{"formula": "Y-doped Ta2O5 glass (23 cation % Y)", "xc": "r²SCAN+rVV10", "remark": "a learned potential made the glass", "vibrational entropy at 300 K [k_B per atom]": 2.47, "zero-point energy [meV/atom]": 70.0}
{"formula": "SrInAlTe4", "sg": "P4/nbm", "xc": "r²SCAN+rVV10", "vibrational entropy (50 K) [J/(mol K)]": 58.1, "vibrational entropy (100 K) [J/(mol K)]": 135.1, "vibrational entropy (200 K) [J/(mol K)]": 237.3, "vibrational entropy (298 K) [J/(mol K)]": 303.1, "vibrational entropy (600 K) [J/(mol K)]": 422.8, "vibrational entropy (1000 K) [J/(mol K)]": 511.0}